Simulation summary

Ga4SeS3 [P-6m2], Pb substituting for Ga (site 4 of 4), 1 in 24 / DD-RSH-CAM / calculated HOMO-LUMO gap: 0.978 eV / total magnetic moment per cell: 1 μ_B / largest local magnetic moment (spin contribution): 0.152 μ_B
Ca2Ta2O7 [Fd-3m], Fe substituting for Ca, 1 in 8 / DFT-HSE06 / calculated HOMO-LUMO gap: 2.578 eV / total magnetic moment per cell: 4 μ_B / largest local magnetic moment (spin contribution): 3.647 μ_B
chalcopyrite MgGeP2, Nb_Ge, site fraction 1/8 / DFT-HSE06 / calculated HOMO-LUMO gap: 1.092 eV / total magnetic moment per cell: 1 μ_B / largest local magnetic moment (spin contribution): 0.653 μ_B
Pb7S5Se2 [P-1, no. 2], Pb_i[0], cell size N_atoms = 28 / r2SCAN+SOC / calculated HOMO-LUMO gap: 0.018 eV
SnGe5Si8 [Cm, no. 8], V_Ge[0] (next to 3 Si and 1 Sn), cell size N_atoms = 42 / DFT-HSE06 / calculated HOMO-LUMO gap: 0.000 eV
Tl4PbTe3 [I4/mcm, no. 140] / PBEsol+SOC / calculated HOMO-LUMO gap: 0.036 eV
BaAl2S4 [P4/nbm], neutral Al vacancy (site 1 of 2), 28-atom cell / PBE0-1/3 / calculated HOMO-LUMO gap: 2.145 eV / total magnetic moment per cell: 1 μ_B / largest local magnetic moment (spin contribution): 0.326 μ_B